At the r²SCAN level, Sr2PtO2H2S2 (space group C2/m, no. 12) shows a formation energy of -1.7 eV/atom.

According to r2SCAN+rVV10, In6SnI8 (space group R-3) has a formation energy of -0.5 eV/atom.

At the r²SCAN level, manganese iron arsenide (MnFe3As4) (space group Pm, no. 6) shows a formation energy of -0.2 eV/atom.

According to r²SCAN, orthorhombic LaBCO has a formation energy of -2.0 eV/atom.

According to r²SCAN, PbMo6S8 (space group R-3) has a formation energy of -0.8 eV/atom.

According to r²SCAN, lanthanum yttrium silicide (LaYSi) (space group I4/mmm, no. 139) has a formation energy of -0.6 eV/atom.

At the r2SCAN+U level, magnesium manganese hafnium oxide (Mg2MnHfO6) (space group R3, no. 146) shows a formation energy of -2.9 eV/atom.

According to PBEsol+D3, KTlS (space group P3m1) has a formation energy of -0.9 eV/atom.

According to GGA-PBEsol, CSi5 (space group I-4m2) has a formation energy of 0.2 eV/atom.

According to r²SCAN, gallium aluminum sulfide (GaAl3S6) (space group Pc, no. 7) has a formation energy of -1.1 eV/atom.

According to GGA-PBEsol, nickel boride (Ni3B4) (space group Immm, no. 71) has a formation energy of -0.1 eV/atom.

According to HSE, TiW5Al2C4 (space group P3m1) (remark: doubtful: it includes the strain energy of another functional's geometry) has a formation energy of 0.0 eV/atom.

According to r²SCAN, TiSi2O6 (space group Pbca, no. 61) has a formation energy of -3.1 eV/atom.

According to r2SCAN+U+rVV10, cesium sodium tungsten chloride (Cs2NaWCl6) (space group Fm-3m, no. 225) has a formation energy of -1.9 eV/atom.

At the HSE level, La3Au3BiSb3 (space group R3c) shows a formation energy of -1.1 eV/atom.

At the HSE level, Nb4B2SnSb (space group P-6m2, no. 187) (remark: doubtful: it includes the strain energy of another functional's geometry) shows a formation energy of -0.6 eV/atom.

According to r2SCAN+rVV10, cesium rubidium magnesium chloride (Cs3RbMg2Cl8) (space group P-3m1, no. 164) has a formation energy of -2.3 eV/atom.

At the GGA-PBEsol level, the Ru-Pt-Al compound RuPtAl2 (space group P4/mmm, no. 123) shows a formation energy of -0.9 eV/atom.

At the r2SCAN+rVV10 level, cesium strontium tin selenide (Cs4SrSn3Se9) (space group R3, no. 146) shows a formation energy of -1.2 eV/atom.

According to r2SCAN+D3(BJ), CsRbAg2Te2 (space group P-3m1) has a formation energy of -0.8 eV/atom.

At the PBEsol+D3(BJ) level, CsClF6 (space group R-3m, no. 166) shows a formation energy of -1.4 eV/atom.

According to r²SCAN, rubidium bismuth oxide (Rb2Bi2O5) (space group P1, no. 1) has a formation energy of -1.3 eV/atom.

According to r²SCAN, Sc5GaGe2 (space group Cmcm) has a formation energy of -0.8 eV/atom.

According to MACE-MPA-0 (machine-learned potential), the Ru-Ir-Co compound Ru3Ir2Co2 (space group R-3m, no. 166) has a formation energy of 0.1 eV/atom.